DFT results

DyAuAl in No. 62
functional: DFT (r2SCAN)
bare conduction-electron plasma energy Ep: 3.58 eV
smallest principal Drude plasma energy ħω_p: 2.78 eV
lowest-energy plasmon: 13.80 eV
−ε′/ε″ (633 nm): 0.25
solar absorptance αs (opaque): 42 %
visible light transmission (VLT) through a 10 nm film: 31 %

PdIn in No. 221, In-site Sb, substitution level 1/16
functional: SG4
remark: doubtful
substitutional energy: 0.55 eV

tetragonal Mo3B2(100) on a zinc-blende AlSb(100) substrate, coincidence cell 2
functional: r2SCAN+rVV10
closest atomic contact across the interface: 2.22 Å
interface dipole potential: -0.694 eV

Cu2FeIrO4 in No. 164
functional: hybrid DFT (HSE06)
maximum absolute site-projected moment within Fe spheres: 4.07 Bohr magnetons

HfRhIrAl in No. 119
functional: DFT (r2SCAN)
shear modulus G: 100 GPa
E-modulus: 261 GPa
Poisson's coefficient ν: 0.30
density: 13.5 g/cm³
incompressibility K: 221 GPa
Ranganathan–Ostoja-Starzewski anisotropy index: 0.41

Ni3MoTe4 in No. 215
functional: DFT (r2SCAN)
EFG tensor eigenvalue Vzz for Ni: -0.13 ×10²¹ V/m²
EFG asymmetry (Ni): 0.00
magnitude of e²qQ/h at the Ni site: 0.517 MHz
Ni NQR frequency ν_NQR (highest line): 0.258 MHz
EFG tensor eigenvalue Vzz for Mo: 0.00 ×10²¹ V/m²
EFG tensor eigenvalue Vzz for Te: -11.9 ×10²¹ V/m²

Ba3Sr3NbO8 in No. 166
functional: DFT (r2SCAN)
total magnetic moment per atom: 0.05 μB/atom

Sc4Fe2In5 in No. 10
functional: DFT (r2SCAN)
calculated band gap Eg: 0.00 eV

InSiTe in No. 166, evaluated at temperature T = 600 K
functional: r2SCAN+rVV10
κ_lat: 6.1 W m⁻¹ K⁻¹
isotopically pure lattice thermal conductivity: 6.2 W m⁻¹ K⁻¹
lattice thermal conductivity at a grain size of 100 nm: 4.1 W m⁻¹ K⁻¹
phonon thermal diffusivity: 4.5 mm²/s
volumetric heat capacity at constant volume: 1.36 MJ/(m³ K)
heat-capacity-weighted phonon–phonon linewidth in per cent of frequency: 1.3

Ca4FeN4 in No. 73, (011) slab, N-terminated, with a half-occupied layer of N, Ca, Fe, Ca, Ca, 2 N, 2 Ca and N beneath, from the bulk band edges
functional: DFT (r2SCAN)
surface ionisation energy: 3.40 eV

LaRh2GaGe in No. 107
functional: PET-OMAD-S (machine-learned potential)
Voigt–Reuss–Hill shear modulus: 47.79 GPa
polycrystalline Young's modulus (Hill): 125.4 GPa
elastic stiffness coefficient c11: 163.3 GPa
elastic stiffness coefficient c12: 103.6 GPa
elastic stiffness coefficient c13: 78.76 GPa
elastic stiffness coefficient c33: 157.8 GPa

EuF3 in Pnma
functional: PBE+D3
total magnetic moment per atom: 1.50 μB/atom

Cd2(SO4)(OH)2 in C2/c, interstitial H
functional: hybrid DFT (HSE06)
(+/-) charge transition level above the VBM: 3.85 eV
(+/-) charge transition level below the CBM: 0.72 eV

LaPdP in No. 194
functional: HSE06 + spin-orbit coupling
intrinsic Seebeck coefficient at room temperature with DOS scattering: 29 μV/K
intrinsic Seebeck coefficient at 600 K with DOS scattering: 64 μV/K
intrinsic Seebeck coefficient at 900 K with DOS scattering: 76 μV/K

LaBi2O4I in No. 123
functional: DFT (r2SCAN)
most intense Raman peak: 53 cm⁻¹
percentage of the total Raman spectral area in the strongest line: 50
Raman efficiency of the strongest peak: 750 ×10⁻⁹ per cm per sr
total Raman scattering efficiency S: 1500 ×10⁻⁹ per cm per sr
⟨ε∞⟩: 6.08

FeCu2Al3 in No. 123
functional: DFT (r2SCAN)
mean Bader effective charge QB of Fe: -2.32 e
mean Bader effective charge QB of Cu: -1.33 e
mean Bader effective charge QB of Al: 1.66 e

Sr6Sn2NF in No. 225, (111) slab
functional: r2SCAN+rVV10
surface ionisation energy: 3.02 eV

Fe3Co in Immm, +1.5% biaxial strain in the (010) plane
functional: DFT (r2SCAN)
total magnetic moment per atom: 2.49 μB/atom
experiment: unstrained Fe3Co (phase not stated): saturation moment per atom 2.5 μB (approximate peak value of Fe-Co alloys near this composition)

scheelite-type calcium molybdate, uniaxial ε_[001] = +2%, ε⊥ = 0
functional: HSE06+BSE
ground-state direct-exciton binding energy: 1.434 eV
first bright exciton energy EX: 3.819 eV
index of refraction at 589 nm (excitons included): 2.092
experiment: unstrained CaMoO4 (I41/a): refractive index 1.97

K4Pa3UN8 in No. 166
functional: DFT (r2SCAN)
distance to the convex hull: 0.0 meV per atom
cohesive energy of the solid: 5.51 eV/atom
density: 7.01 g/cm³
SOC-corrected formation energy: -1.395 eV/atom

TiSHCl in No. 160, -0.8% isotropic strain within the (0001) plane
functional: CHGNet 0.3.0+D3(BJ) (machine-learned potential)
E_strain: 1.051 meV per atom
mean biaxial stress (tension positive): -1.357 GPa

cobalt distannide (CoSn2) in No. 140, (101) slab, thickness t = 8.2 Å
functional: DFT-PBEsol
calculated band gap Eg: 0.00 eV

perovskite gadolinium scandate
functional: DFT (r2SCAN)
bulk modulus B0: 177 GPa

LaHBr2 in R3m
functional: HSE06+BSE
remark: doubtful
ground-state direct-exciton binding energy: 0.830 eV
first bright exciton energy EX: 4.184 eV
index of refraction at 589 nm (excitons included): 2.193